ZnSnO3 (Amm2)
functional: MACE-MPA-0+D3(BJ) (machine-learned potential)
unit cell volume: 168.7 Å³
number of formula units Z: 2

CTe2 (Pnma)
functional: rVV10
unit cell volume: 401.9 Å³
number of atoms in the cell: 12